Computed values

According to r2SCAN meta-GGA, Y3ZrZn2 (space group No. 123) has a n(Y 4d) per atom summed over filled states of 2.4, an occupied Y 4d band center relative to the Fermi level of -1.47 eV, a n(Zr 4d) per atom summed over filled states of 3.1, an occupied Zr 4d band center relative to the Fermi level of -0.90 eV, a n(Zn 3d) per atom summed over filled states of 9.9 and an occupied Zn 3d band center relative to the Fermi level of -7.21 eV. According to r2SCAN+rVV10, La2InBi5 (space group No. 65) has a n(Bi 6s) per atom summed over filled states of 1.8, an occupied Bi 6s band center relative to the Fermi level of -10.94 eV, a n(Bi 6p) per atom summed over filled states of 3.2 and an occupied Bi 6p band center relative to the Fermi level of -2.68 eV. According to r2SCAN meta-GGA, LaCuGa (space group No. 194) has a n(Ga 4s) per atom summed over filled states of 1.3, an occupied Ga 4s band center relative to the Fermi level of -6.15 eV, a n(Ga 4p) per atom summed over filled states of 2.4 and an occupied Ga 4p band center relative to the Fermi level of -1.66 eV. At the r2SCAN meta-GGA level, Ag8Zn2Sn (space group No. 10) shows a n(Ag 4d) per atom summed over filled states of 9.9, an occupied Ag 4d band center relative to the Fermi level of -4.92 eV, a n(Zn 3d) per atom summed over filled states of 10, an occupied Zn 3d band center relative to the Fermi level of -7.61 eV, a n(Sn 5s) per atom summed over filled states of 1.7 and an occupied Sn 5s band center relative to the Fermi level of -7.36 eV. According to r2SCAN+rVV10, CuRhTe4 (space group P2/m) has a n(Cu 3d) per atom summed over filled states of 9.7, an occupied Cu 3d band center relative to the Fermi level of -3.51 eV, a n(Rh 4d) per atom summed over filled states of 8.3, an occupied Rh 4d band center relative to the Fermi level of -3.04 eV, a n(Te 5s) per atom summed over filled states of 1.9 and an occupied Te 5s band center relative to the Fermi level of -11.77 eV. At the r2SCAN meta-GGA level, Zr2ZnGa3 (space group Fmmm) shows a n(Zr 4d) per atom summed over filled states of 3.3, an occupied Zr 4d band center relative to the Fermi level of -2.35 eV, a n(Zn 3d) per atom summed over filled states of 9.9, an occupied Zn 3d band center relative to the Fermi level of -8.01 eV, a n(Ga 4s) per atom summed over filled states of 1.0 and an occupied Ga 4s band center relative to the Fermi level of -7.78 eV. According to r2SCAN+rVV10, Ca3SbP (space group No. 161) has a n(Sb 5s) per atom summed over filled states of 1.8, a band center ε_5s − E_VBM of occupied Sb states of -8.01 eV, a n(Sb 5p) per atom summed over filled states of 4.9, a band center ε_5p − E_VBM of occupied Sb states of -1.05 eV, a n(P 3p) per atom summed over filled states of 5.0 and a band center ε_3p − E_VBM of occupied P states of -1.53 eV. According to r2SCAN meta-GGA, La2MnNi3Sb4 (space group No. 115) has a n(Ni 3d) per atom summed over filled states of 9.0, an occupied Ni 3d band center relative to the Fermi level of -1.96 eV, a n(Sb 5s) per atom summed over filled states of 1.6, an occupied Sb 5s band center relative to the Fermi level of -10.17 eV, a n(Sb 5p) per atom summed over filled states of 3.6 and an occupied Sb 5p band center relative to the Fermi level of -3.80 eV. At the r2SCAN meta-GGA level, SmCrB4 (space group No. 55) shows a n(Sm 5d) per atom summed over filled states of 2.1, an occupied Sm 5d band center relative to the Fermi level of -3.83 eV, a n(Cr 3d) per atom summed over filled states of 4.9, an occupied Cr 3d band center relative to the Fermi level of -2.52 eV, a n(B 2p) per atom summed over filled states of 2.5 and an occupied B 2p band center relative to the Fermi level of -4.13 eV. At the r2SCAN+U level, NaInNpCl6 (space group P-31c) shows a n(Cl 3p) per atom summed over filled states of 5.4 and a band center ε_3p − E_VBM of occupied Cl states of -2.55 eV. According to r2SCAN+rVV10, Na3CePa2Te6 (space group No. 12) has a n(Te 5s) per atom summed over filled states of 1.7, an occupied Te 5s band center relative to the Fermi level of -11.64 eV, a n(Te 5p) per atom summed over filled states of 4.6 and an occupied Te 5p band center relative to the Fermi level of -3.26 eV. According to r2SCAN meta-GGA, BaUPO2 (space group No. 63) has a n(Ba 5p) per atom summed over filled states of 5.9, a band center ε_5p − E_VBM of occupied Ba states of -12.42 eV, a n(U 6d) per atom summed over filled states of 2.1, a band center ε_6d − E_VBM of occupied U states of -3.91 eV, a n(U 5f) per atom summed over filled states of 2.8 and a band center ε_5f − E_VBM of occupied U states of -1.76 eV. At the r2SCAN+rVV10 level, K2AuAs (space group No. 63) shows a n(K 3p) per atom summed over filled states of 6.0, a band center ε_3p − E_VBM of occupied K states of -14.71 eV, a n(Au 5d) per atom summed over filled states of 9.7, a band center ε_5d − E_VBM of occupied Au states of -3.82 eV, a n(As 4s) per atom summed over filled states of 1.7 and a band center ε_4s − E_VBM of occupied As states of -9.98 eV. According to r2SCAN+rVV10, RbYSe2 (space group P63/mmc) has a n(Rb 4p) per atom summed over filled states of 6.0, a band center ε_4p − E_VBM of occupied Rb states of -10.47 eV, a n(Y 4d) per atom summed over filled states of 1.7, a n(Se 4p) per atom summed over filled states of 4.9 and a band center ε_4p − E_VBM of occupied Se states of -1.47 eV. According to r2SCAN+rVV10, C10H8N4O2 (space group No. 2) has a n(N 2p) per atom summed over filled states of 2.8 and a band center ε_2p − E_VBM of occupied N states of -5.01 eV. According to r2SCAN+rVV10, TaSiSe (space group No. 129) has a n(Ta 5d) per atom summed over filled states of 4.1, an occupied Ta 5d band center relative to the Fermi level of -3.59 eV, a n(Si 3p) per atom summed over filled states of 2.8, a n(Se 4p) per atom summed over filled states of 4.4 and an occupied Se 4p band center relative to the Fermi level of -4.31 eV. According to r2SCAN+rVV10, C30H28N2O4S4 (space group No. 2) has a n(N 2p) per atom summed over filled states of 3.0, a band center ε_2p − E_VBM of occupied N states of -5.25 eV, a n(S 3p) per atom summed over filled states of 3.7 and a band center ε_3p − E_VBM of occupied S states of -4.30 eV. At the r2SCAN+U level, ScGa2MoO6 (space group No. 15) shows a n(Mo 4d) per atom summed over filled states of 4.0, a band center ε_4d − E_VBM of occupied Mo states of -2.58 eV, a n(O 2p) per atom summed over filled states of 5.0 and a band center ε_2p − E_VBM of occupied O states of -3.80 eV. At the r2SCAN meta-GGA level, ScSi2 (space group No. 141) shows a n(Sc 3d) per atom summed over filled states of 2.1, an occupied Sc 3d band center relative to the Fermi level of -2.02 eV, a n(Si 3p) per atom summed over filled states of 2.9 and an occupied Si 3p band center relative to the Fermi level of -3.22 eV. According to r2SCAN meta-GGA, V4W4Mo3 (space group No. 139) has a n(V 3d) per atom summed over filled states of 3.9, an occupied V 3d band center relative to the Fermi level of -1.59 eV, a n(W 5d) per atom summed over filled states of 4.9, an occupied W 5d band center relative to the Fermi level of -2.51 eV, a n(Mo 4d) per atom summed over filled states of 5.3 and an occupied Mo 4d band center relative to the Fermi level of -2.57 eV. At the r2SCAN meta-GGA level, Sr2In12Ga (space group No. 125) shows a n(Ga 4p) per atom summed over filled states of 2.2 and an occupied Ga 4p band center relative to the Fermi level of -3.84 eV. According to r2SCAN meta-GGA, SrPd2GaGe (space group No. 129) has a n(Ge 4s) per atom summed over filled states of 1.5, an occupied Ge 4s band center relative to the Fermi level of -8.84 eV, a n(Ge 4p) per atom summed over filled states of 3.1 and an occupied Ge 4p band center relative to the Fermi level of -3.05 eV. At the r2SCAN meta-GGA level, CaYGa2 (space group P4/mmm) shows a n(Y 4d) per atom summed over filled states of 2.1, an occupied Y 4d band center relative to the Fermi level of -2.25 eV, a n(Ga 4s) per atom summed over filled states of 1.4, an occupied Ga 4s band center relative to the Fermi level of -6.14 eV, a n(Ga 4p) per atom summed over filled states of 2.4 and an occupied Ga 4p band center relative to the Fermi level of -1.78 eV. According to r2SCAN meta-GGA, YPt2Ge (space group No. 62) has a n(Ge 4p) per atom summed over filled states of 3.0 and an occupied Ge 4p band center relative to the Fermi level of -4.35 eV. At the r2SCAN meta-GGA level, Ti2Mn3Ga (space group No. 194) shows a n(Ti 3d) per atom summed over filled states of 2.9, an occupied Ti 3d band center relative to the Fermi level of -1.33 eV, a n(Mn 3d) per atom summed over filled states of 5.7, an occupied Mn 3d band center relative to the Fermi level of -2.76 eV, a n(Ga 4s) per atom summed over filled states of 1.3 and an occupied Ga 4s band center relative to the Fermi level of -7.29 eV. At the r2SCAN+rVV10 level, AgAtCl5 (space group No. 2) shows a n(Ag 4d) per atom summed over filled states of 9.5, a band center ε_4d − E_VBM of occupied Ag states of -3.56 eV, a n(At 6p) per atom summed over filled states of 3.8, a n(Cl 3p) per atom summed over filled states of 5.4 and a band center ε_3p − E_VBM of occupied Cl states of -2.47 eV. According to r2SCAN meta-GGA, NiSi3P3 (space group No. 4) has a n(Ni 3d) per atom summed over filled states of 8.8, an occupied Ni 3d band center relative to the Fermi level of -3.45 eV, a n(Si 3p) per atom summed over filled states of 2.6, a n(P 3p) per atom summed over filled states of 3.6 and an occupied P 3p band center relative to the Fermi level of -5.05 eV. At the r2SCAN meta-GGA level, Fe2Si (space group Cmcm) shows a n(Fe 3d) per atom summed over filled states of 6.9, an occupied Fe 3d band center relative to the Fermi level of -2.84 eV, a n(Si 3p) per atom summed over filled states of 3.1 and an occupied Si 3p band center relative to the Fermi level of -4.93 eV. According to r2SCAN meta-GGA, ZrGe2 (space group No. 70) has a n(Zr 4d) per atom summed over filled states of 3.2, an occupied Zr 4d band center relative to the Fermi level of -2.13 eV, a n(Ge 4s) per atom summed over filled states of 1.4, an occupied Ge 4s band center relative to the Fermi level of -8.29 eV, a n(Ge 4p) per atom summed over filled states of 2.7 and an occupied Ge 4p band center relative to the Fermi level of -3.09 eV. According to r2SCAN+rVV10, CsRbGeI4 (space group I4mm) has a n(Ge 4p) per atom summed over filled states of 1.9, a n(I 5p) per atom summed over filled states of 5.4 and a band center ε_5p − E_VBM of occupied I states of -2.17 eV. According to r2SCAN meta-GGA, Na2Ra2UO2S4 (space group No. 2) has a n(S 3p) per atom summed over filled states of 5.0 and a band center ε_3p − E_VBM of occupied S states of -0.99 eV. At the r2SCAN+rVV10 level, C13H21NO4S (space group C2) shows a n(C 2p) per atom summed over filled states of 2.9, a band center ε_2p − E_VBM of occupied C states of -4.40 eV, a n(H 1s) per atom summed over filled states of 0.7, a band center ε_1s − E_VBM of occupied H states of -4.99 eV, a n(O 2p) per atom summed over filled states of 4.7 and a band center ε_2p − E_VBM of occupied O states of -3.41 eV.